| crystal | space group | method | result |
|---|---|---|---|
| NiAuAg3In | P-6m2, no. 187 | TM | volume of the unit cell (6 atoms) 99.22 Å³; volume per atom 16.54 Å³ |
| ordered Hf0.25Zr0.75P | P-3m1, no. 164 | DFT-r2SCAN | volume of the unit cell 295.9 Å³; number of atoms in the cell 16; volume per atom 18.49 Å³ |
| ZnHgSTe | P3m1, no. 156 | Stillinger-Weber (force field) | volume of the unit cell 106.5 Å³; number of formula units Z 1 |
| Sc5Sb3AsS | Imm2, no. 44 | DFT-r2SCAN | volume of the unit cell (Z = 2) 460.5 Å³; volume per atom 23.02 Å³ |
| Ca2Co2CuO5 | Amm2 | DFT-r2SCAN | volume of the unit cell (Z = 2) 235.5 Å³ |
| Hf2SiGeO8 | I-4m2, no. 119 | SevenNet-0 (machine-learned potential) | volume of the unit cell 274.3 Å³; number of formula units Z 2; volume per atom 11.43 Å³ |
| glaserite-type K3ScV2O8 | - | BEEF-vdW | volume of the unit cell (14 atoms) 226.7 Å³ |
| Ga6O | R-3m, no. 166 | DFT-PBEsol | volume of the unit cell (hexagonal axes, Z = 6) 858.1 Å³; volume per atom 20.43 Å³ |
| La3Fe2H13 | R-3m, no. 166 | DFT-r2SCAN | volume of the unit cell (hexagonal axes, Z = 3) 634.5 Å³ |
| NaCeMo2O8 | I-4, no. 82 | DFT-r2SCAN | volume of the unit cell (Z = 2) 325.4 Å³ |
| Sr2IrCuN | P4/mmm | DFT-r2SCAN | volume of the unit cell 108.5 Å³; number of formula units Z 1 |
| ScGe3As5 | P3m1, no. 156 | r2SCAN+rVV10 | volume of the unit cell (Z = 8) 1652 Å³; volume per atom 22.94 Å³ |
| cubic perovskite CsGeI3 | - | DFT-r2SCAN | volume of the unit cell 211.8 Å³; number of atoms in the cell 5 |
| Pb3CdSeTe3 | Cm, no. 8 | DFT-HSE06 | volume of the unit cell (16 atoms) 513.2 Å³ |
| 1T-TiSe2 | P-3m1, no. 164 | PBE0 | volume of the unit cell 73.20 Å³; number of atoms in the cell 3 |
| Na2Ag2TiS4 | C222, no. 21 | DFT-r2SCAN | volume of the unit cell (Z = 2) 430.5 Å³ |